## KNbH2Cl8 (space group P-1)
r2SCAN+rVV10 results
nearest neighbours (H–Cl): 1.30 Å
nearest neighbours (Nb–Cl): 2.35 Å
nearest neighbours (K–Cl): 3.20 Å